{"formula": "Ca2N", "sg": "R-3m", "xc": "DFT (r2SCAN)", "magnetic moment [μB per formula unit]": 0.00}
{"formula": "Ni2AsO5", "sg": "I4_1/amd", "xc": "PBE+U", "remark": "another spin order may be lower", "magnetic moment [μB per formula unit]": 3.00}
{"formula": "t-LaVO4", "xc": "r2SCAN+U", "magnetic moment [μB per formula unit]": 0.00}
{"formula": "In2S3", "sg": "C2/m", "xc": "DFT (r2SCAN)", "magnetic moment [μB per formula unit]": 0.00}
{"formula": "Ra2YbRuO6", "sg": "Fm-3m", "xc": "DFT (r2SCAN)", "magnetic moment [μB per formula unit]": 0.00}
{"formula": "Ag2FeI4", "sg": "I-42m", "xc": "r2SCANh", "magnetic moment [μB per formula unit]": 0.00}
{"formula": "CoNiAl4O8", "sg": "F-43m", "xc": "hybrid DFT (HSE06)", "remark": "not the ground state", "magnetic moment [μB per formula unit]": 5.00}
{"formula": "AlBS3", "sg": "Cmc2_1", "xc": "HSE06+D3", "magnetic moment [μB per formula unit]": 0.00}
{"formula": "V12AlSn3", "sg": "Pmmm", "xc": "DFT-PBE", "magnetic moment [μB per formula unit]": 0.00}
{"formula": "Zr2Co", "sg": "I4/mcm", "xc": "r2SCAN+rVV10", "magnetic moment [μB per formula unit]": 0.00}
{"formula": "AcCuF6", "sg": "C2/m", "xc": "DFT-PBEsol", "magnetic moment [μB per formula unit]": 0.00}
{"formula": "TiTa3", "sg": "Pm-3n", "xc": "DFT (r2SCAN)", "magnetic moment [μB per formula unit]": 0.00}
{"formula": "Sr2InRuO6", "sg": "P2_1/c", "xc": "DFT (r2SCAN)", "magnetic moment [μB per formula unit]": 0.00}
{"formula": "GeS2", "sg": "P-4m2", "xc": "DFT (r2SCAN)", "magnetic moment [μB per formula unit]": 0.00}
{"formula": "Ti3V2Ru2", "sg": "R-3m", "xc": "DFT (r2SCAN)", "magnetic moment [μB per formula unit]": 0.00}
{"formula": "Nb2MoCo", "sg": "P4/mmm", "xc": "DFT (LDA)", "magnetic moment [μB per formula unit]": 0.00}
{"formula": "Pb2MnTe2I2", "sg": "R-3m", "xc": "r2SCAN+rVV10", "magnetic moment [μB per formula unit]": 0.00}
{"formula": "Ti3AlO", "sg": "Cmcm", "xc": "DFT (r2SCAN)", "magnetic moment [μB per formula unit]": 0.00}
{"formula": "Co6IrPd", "sg": "Fm-3m", "xc": "DFT (r2SCAN)", "magnetic moment [μB per formula unit]": 13.19}
{"formula": "SnGeO4", "sg": "P-42_1m", "xc": "DFT (r2SCAN)", "magnetic moment [μB per formula unit]": 0.00}
{"formula": "Fe4STe3", "sg": "Pmm2", "xc": "PBE+D3(BJ)", "remark": "another spin order may be lower", "magnetic moment [μB per formula unit]": 7.13}
{"formula": "CuCo5O8", "sg": "R-3m", "xc": "PBE+U", "magnetic moment [μB per formula unit]": 0.00}
{"formula": "monoclinic Nd4Al2O9", "xc": "DFT (r2SCAN)", "remark": "4f moments left out", "magnetic moment [μB per formula unit]": 0.00}
{"formula": "SrFe2Ge2", "sg": "C2/m", "xc": "DFT (r2SCAN)", "magnetic moment [μB per formula unit]": 0.00}